{"formula": "Sc3Ge5", "sg": "Fdd2", "xc": "DFT-r2SCAN", "imaginary part of the interband dielectric function at 0.5 eV": 55, "imaginary part of the interband dielectric function at 0.75 eV": 52, "imaginary part of the interband dielectric function at 1 eV": 39, "imaginary part of the interband dielectric function at 1.25 eV": 36, "imaginary part of the interband dielectric function at 1.5 eV": 30, "imaginary part of the interband dielectric function at 2 eV": 24}
{"formula": "LaZrSn", "sg": "I4/mmm", "xc": "DFT-r2SCAN", "imaginary part of the interband dielectric function at 3 eV": 12, "imaginary part of the interband dielectric function at 5 eV": 8.2}
{"formula": "ScRh2Si", "sg": "Cmcm, no. 63", "xc": "DFT-r2SCAN", "imaginary part of the interband dielectric function at 3 eV": 14, "imaginary part of the interband dielectric function at 5 eV": 12}
{"formula": "La2In3Ga", "sg": "Fmmm", "xc": "DFT-r2SCAN", "imaginary part of the interband dielectric function at 0.5 eV": 11, "imaginary part of the interband dielectric function at 0.75 eV": 8.1, "imaginary part of the interband dielectric function at 1 eV": 14, "imaginary part of the interband dielectric function at 1.25 eV": 29, "imaginary part of the interband dielectric function at 1.5 eV": 29, "imaginary part of the interband dielectric function at 2 eV": 15}